Crystal  Symmetry  Case  Functional  Result  observed
Sr2Ta2O7  Cmcm  neutral Sr vacancy, site 4c at 0 0.55 0.25, Sr-rich  r2SCAN  formation energy 9.76 eV  -
orthorhombic Ba2BeNpS5  Cmc2_1  -  r2SCAN+rVV10  mean Bader charge (Ba) 1.48 e; mean Bader charge (Be) 1.66 e; mean Bader charge (Np) 2.03 e; mean Bader charge (S) -1.33 e  -
tetragonal Tl2PBi  I-42d  -  PET-OMAD-S (machine-learned potential)  volume 32.9 Å³ per atom  -
MnCoAl2  P4/mmm  -  r2SCAN  absorption of a small sphere in water (400 to 700 nm) 17 μm²/μm³; absorption of a small sphere in water (700 to 1350 nm) 7.0 μm²/μm³  -
rhombohedral MgS  R3m  F at the S position, site 3a at 0 0 0.53  r2SCAN with HSE06 band edges  zero phonon line (hole capture at charge 0) 3.70 eV; relaxation energy (hole capture at charge 0) 1.16 eV; mean phonon energy (hole capture at charge 0) 32 meV; lower bound on the Huang Rhys factor (hole capture at charge 0) 36.9; classical barrier to nonradiative capture (hole capture at charge 0) 1.39 eV; emission peak if radiative (hole capture at charge 0) 2.54 eV  -
monoclinic AgCm2Cl8  C2/m  -  r2SCAN+rVV10  calculated band gap 0.35 eV  -
hexagonal MoSeS  P-6m2  Mn at the Mo position, site 1d at 1/3 2/3 0.5  r2SCAN+rVV10 with HSE06 band edges  zero phonon line (electron capture at charge +1) 0.59 eV; relaxation energy (electron capture at charge +1) 0.11 eV; mean phonon energy (electron capture at charge +1) 26 meV; emission peak if radiative (electron capture at charge +1) 0.49 eV  -
tetragonal CdAs2  I4_122  Ta at the Cd position, 1 in 8  r2SCAN  substitution energy 2.39 eV  -
orthorhombic VRu  Imma  -  PET-OMat-S (machine-learned potential)  bulk modulus 234 GPa  -
NaTl5I6  C2/m  -  r2SCAN+rVV10  electron effective mass 0.35 electron masses  -
Hf2TiNi2  Immm  -  r2SCAN  mean Bader basin volume (Hf) 16.2 Å³; mean Bader basin volume (Ti) 12.4 Å³; mean Bader basin volume (Ni) 18.6 Å³  -
MgZnO2  Pmmn  -  r2SCANh  calculated band gap 4.02 eV  Mg0.5Zn0.5O (alloy): band gap = 4.5 eV (film, metastable solid solution)
monoclinic Na6Si3OS8  P2_1/c  on the r2SCAN structure  HSE06 with spin-orbit coupling  calculated band gap 4.59 eV  Na6Si3OS8 (monoclinic): band gap = 3.57 eV
Ta4CuP  P4/mcc  -  r2SCAN  mean Bader charge (Ta) 0.69 e; mean Bader charge (Cu) -1.19 e; mean Bader charge (P) -1.55 e  -
rhombohedral Mo5Al2  R-3m  -  SevenNet-0 (machine-learned potential)  formation energy -0.12 eV per atom  -
cubic V6AuSb  Pm-3  -  r2SCAN  electrons per atom (filled shells, V 3d) 4.0; band centre from the Fermi level (filled shells, V 3d) -1.53 eV; electrons per atom (filled shells, Au 5d) 9.4; band centre from the Fermi level (filled shells, Au 5d) -5.65 eV; electrons per atom (filled shells, Sb 5s) 1.5; band centre from the Fermi level (filled shells, Sb 5s) -11.10 eV  -
tetragonal CaIr2GaP  P4/nmm  -  r2SCAN  shear modulus 57.9 GPa; Young's modulus 155 GPa; Poisson ratio 0.34; density 10.4 g/cm³; hydrostatic bulk modulus 164 GPa; universal anisotropy index 0.64  -
Zr5Bi  Cmmm  -  r2SCAN  shear modulus 30.5 GPa; Young's modulus 82.5 GPa; Poisson ratio 0.35; density 7.89 g/cm³; hydrostatic bulk modulus 94.0 GPa; universal anisotropy index 6.7  -
monoclinic Ca4Rh3  C2/c  -  r2SCAN  formation energy -0.36 eV per atom  -
monoclinic Cd2HfZrN4  P2/m  -  PBEsol  static dielectric constant 68.9  -
tetragonal Tl2CuNiCl6  I4/mmm  -  HSE06  calculated least direct gap 2.05 eV; calculated band gap with spin-orbit coupling 2.03 eV  -
VMoP2  Pmm2  1 + 1 superlattice  PBEsol+DMFT  largest lasting moment of a d shell in the paramagnet 0.162 μB; largest instantaneous moment of a d shell 1.827 μB; mass enhancement of the quasiparticles 1.174  -
rhombohedral MgIn2HfO6  R3  at 300 K  r2SCAN  frequency below which heat is carried (50%) 54 cm-1; frequency below which heat is carried (90%) 107 cm-1  -
orthorhombic ordered Sr0.75Ca0.25O  Cmmm  N at the O position, site 4h at 0.26 0 0.5  r2SCAN with HSE06 band edges  transition level above valence band (+1/0) 1.04 eV; transition level below conduction band (+1/0) 3.77 eV; transition level above valence band (0/-1) 2.47 eV; transition level below conduction band (0/-1) 2.34 eV  -